Computed values

crystal  symmetry  method  result
BaSm2ZnO5 (barium samarium zinc oxide)  #62  RPBE  unit cell volume 555.1 Å³; number of formula units Z 4
Nb3Mo3AlSn  R3  DFT (r2SCAN)  unit cell volume (hexagonal axes) 405.4 Å³; number of atoms in the cell 24; volume per atom 16.89 Å³
ZrSi5C6  #156  WC  unit cell volume 136.7 Å³; number of atoms in the cell 12
Mg2InVO6 (magnesium indium vanadium oxide)  #146  DFT (PBEsol)  unit cell volume (hexagonal axes) 319.1 Å³; number of formula units Z 3